Simulation summary

Compound, System, Functional, Remark, Result
amorphous La2O3, "interstitial C, mean over sites", HSE06, this method missed its lab check; a learned potential made the glass, "vertical charge transition level above the VBM, charge -1 to -2 4.41 eV; vertical charge transition level below the CBM, charge -1 to -2 0.38 eV; vertical charge transition level above the VBM, charge -2 to -1 2.40 eV; vertical charge transition level below the CBM, charge -2 to -1 2.39 eV; vertical charge transition level above the VBM, charge -3 to -2 2.20 eV; vertical charge transition level below the CBM, charge -3 to -2 2.59 eV"
O66.67Si33.33 glass, "phosphorus-on-silicon substitution, avg. over sites", HSE06, this method missed its lab check; a learned potential made the glass; HSE06 spreads holes too much in silica; often inside a band, "vertical charge transition level above the VBM, charge 0 to -1 7.52 eV; vertical charge transition level below the CBM, charge 0 to -1 -0.03 eV"